Computed values

Within hybrid DFT (HSE06), LaPrCr2O8 [I-4m2, no. 119] (remark: 4f levels left out) is found to have a theoretical least direct gap of 2.22 eV.
Within r2SCAN+rVV10, RaRhCuH6 [P2_1/c, no. 14] is found to have a theoretical least direct gap of 0.74 eV.
Within DFT (r2SCAN), KY2NbO6 [C2/m] is found to have a theoretical least direct gap of 4.25 eV.
Y6IrO12 [R-3] was studied in DFT (r2SCAN), where its theoretical least direct gap equals 1.07 eV and its theoretical band gap with spin-orbit coupling equals 0.90 eV.